DFT results

Pd1 Rh1 W1 (Cmcm) by r2SCAN → cell volume V (12 atoms) 174.6 Å³
Ge1 Hf1 S1 (P4/nmm) by PET-OMAD-S (machine-learned potential) → cell volume V 101.5 Å³, number of atoms in the cell 6
Ga1 Zr2 (P6₃/mmc) by r2SCAN → cell volume V (6 atoms) 119.7 Å³
Al1 Li1 O6 Ti2 (Pmm2) by PBE → cell volume V 133.0 Å³, number of formula units Z 1
NaO (Cmce) by LDA → cell volume V 192.0 Å³, number of atoms in the cell 16
La7 Ni16 (I4̄2m) by r2SCAN → cell volume V (Z = 2) 758.1 Å³
Fe1 Ni1 Zn2 (P4/mmm) by PBEsol → cell volume V 47.06 Å³, number of atoms in the cell 4
Ag1 Mo1 O5 Sc1 (Pna2₁) by r2SCAN → cell volume V (Z = 8) 1030 Å³
Cr3 Ga1 Se8 V1 (R3m) by r2SCAN → cell volume V (hexagonal axes, Z = 3) 840.1 Å³, volume per atom 21.54 Å³
B2 La2 N2 Ni1 Pt1 (P4̄m2) by HISS+SOC → cell volume V (8 atoms) 108.2 Å³
Ni2 Si2 W1 (I4/mmm) by SevenNet-0 (machine-learned potential) → cell volume V 124.4 Å³, number of formula units Z 2, volume per atom 12.44 Å³
hexagonal Li₂O₂ (P6₃/mmc) by r2SCAN → cell volume V (Z = 2) 63.84 Å³
As2 Ba1 P1 (C2/m) by r2SCAN → cell volume V (Z = 4) 434.8 Å³
Hg1 S2 Sn1 (P3̄m1) by WC → cell volume V 99.57 Å³, number of formula units Z 1
ordered Cd₁.₅Hg₀.₅MnTe₃ (P3m1) by PBEsol (remark: not the ground state) → cell volume V (12 atoms) 394.4 Å³, volume per atom 32.86 Å³
Cu2 Hf1 Sb4 Sr1 (P4mm) by PBE → cell volume V 188.4 Å³, number of formula units Z 1, volume per atom 23.55 Å³